Calculated properties

crystal, space group, method, result
Mn2GaGe, I4mm, r2SCAN+rVV10, unit-cell volume 124.5 Å³; number of formula units Z 2
delta-Ni2Al3, -, DFT-r2SCAN, cell volume V 67.59 Å³; number of atoms in the cell 5
Mg2Na2CSe, "Pmm2, No. 25", SevenNet-l3i5 (machine-learned potential), cell volume (Z = 1) 133.4 Å³; volume per atom 22.23 Å³
MoW3Ge4Si4, I4mm, PET-OMat-S (machine-learned potential), unit cell volume 348.3 Å³; number of atoms in the cell 24